Formula, Space group, System, Theory, Remark, Result
gamma-yttrium disilicate, -, Mg substitutional on Y, HSE06, further charges may be stable, transition level ε(0/−1) measured from the VBM 0.83 eV; transition level ε(0/−1) measured down from the CBM 5.89 eV
NbV2W, Fm-3m, -, r2SCAN, -, PDOS(E_F) of niobium 4d orbitals per eV per atom of Nb 0.97; PDOS(E_F) of vanadium 3d orbitals per eV per atom of V 1.35; PDOS(E_F) of tungsten 5d orbitals per eV per atom of W 0.68